## Zr3N in R-3c, rhombohedral, compare: mixture
PBEsol against the same mixture relaxed again results
energy in PBEsol above the mixture of its competing phases: 9 meV per atom